First-principles data

SnS in P6_3mc, No. 186 / r²SCAN / M_tot per f.u.: 0.00 μB
Ti3Zr5Pb8O24 in Pm, No. 6 / HSE / magnetic moment: 0.00 μB per formula unit
CuNa3F7 in Cm, No. 8 / r²SCAN / total spin moment per formula unit: 0.00 μB
Hf3TlS6 in P-3m1, No. 164 / r²SCAN / total moment μ_tot: 0.00 μB per formula unit